Simulation summary

crystal & space group & system & theory & remark & result \\
\hline
KAlO3 & P4mm & - & SevenNet-0 (machine-learned potential) & - & lowest zone-center optical phonon frequency (negative if imaginary) 103.7 1/cm \\
KZnPO4 & Pna21 & (100) face, a half-occupied layer of K termination above O, Zn, PO, 2 O, 2 O, PO, Zn, O, 2 K and O, from the bulk band edges & HSE06 & - & surface ionization potential 6.79 eV \\
Zr6PtC4 & Cmcm & - & r²SCAN & - & product of resistivity and electron mean free path along the least favourable axis 61.9 ×10⁻¹⁶ Ω m² \\
Ac2MnFeO6 & Cmmm & - & r2SCAN+U & - & Vzz at the Mn nucleus 5.37 ×10²¹ V/m²; EFG asymmetry parameter η at the Mn site 0.90; Mn quadrupolar coupling magnitude 42.9 MHz; highest nuclear quadrupole resonance frequency of manganese 11.5 MHz; Vzz at the Fe nucleus 4.49 ×10²¹ V/m²; EFG asymmetry parameter η at the Fe site 0.54 \\
Li2MnFe(BO3)2 & Cc & - & r2SCAN+U shifted to the HSE06 gap & - & long-wavelength limit of the optical refractive index n∞ 1.74; ε∞ 3.02; real refractive index (589 nm) 1.76; Δn (long-wavelength limit) 0.043; birefringence at a wavelength of 589 nm 0.044; Abbe value 44 \\
CaLa4Zn5 & P4/mmm & (110) face, thickness t = 5.2 Å & vdW-DF2 & - & calculated energy band gap 0.00 eV \\
AsS2 & P21 & (10-1) surface, ending in S over S and As2S2, from the bulk band edges & r2SCAN+rVV10 & - & surface ionization potential 5.78 eV \\
ZrS3 & P21/m & phosphorus on the sulfur site, Wyckoff 2e, fractional coordinates (0.03, 0.25, 0.83), defect formation energy minimized over allowed chemical potentials & r2SCAN+rVV10 with HSE06 band edges & - & defect formation energy at mid-gap 1.51 eV \\
Ta0.6Pr0.4O2.1/4H-SiC & - & - & r2SCAN with hybrid band edges & a learned potential made the glass; 4f levels left out & valence band lineup (4H-SiC measured from Ta0.6Pr0.4O2.1) 2.444 eV \\
Sc2CF2 & R-3m & under +2.25% shear between [11-20] and [0001] & r2SCAN+D3(BJ) & - & average nearest-neighbor distance ⟨dNN⟩ 2.208 Å; shortest bond length from C to its first coordination sphere 2.269 Å; longest C bond length in the first coordination shell 2.271 Å \\
V4SnGeN2 & P-6m2 & - & r²SCAN & - & average atomic basin volume of vanadium from Bader analysis 9.7 Å^3; average atomic basin volume of tin from Bader analysis 23.0 Å^3; average atomic basin volume of germanium from Bader analysis 19.9 Å^3; average atomic basin volume of nitrogen from Bader analysis 10.5 Å^3 \\
Nb12WO33 & C2 & electrons & HSE06 + SOC & - & absolute Seebeck coefficient S(T = 600 K) at doping level N = 1e+18 cm⁻³ -583 μV/K; absolute Seebeck coefficient S(T = 600 K) at doping level N = 1e+19 cm⁻³ -386 μV/K; absolute Seebeck coefficient S(T = 600 K) at doping level N = 1e+20 cm⁻³ -194 μV/K; absolute Seebeck coefficient S(T = 600 K) at doping level N = 1e+21 cm⁻³ -56 μV/K \\